DFT results

DFT-r2SCAN gives Cu3Ir2Pt (P-6m2) (+2.25% (0001) biaxial strain) a cell volume per atom of 13.7 Å3/atom.

SevenNet-0+D3(BJ) (machine-learned potential) gives CaHfO3 (R3c) a cell volume per atom of 13.0 Å3/atom.